- CdLaCsTe3 in Cmcm, element: Cs: PBEsol, harmonic, at constant volume harmonic lattice specific heat at 298 K computed with the PBEsol functional 147.0 J/(mol K)
- RuPrGe in P4/nmm: PBEsol, harmonic, at constant volume harmonic lattice specific heat at 298 K computed with the PBEsol functional 71.1 J/(mol K)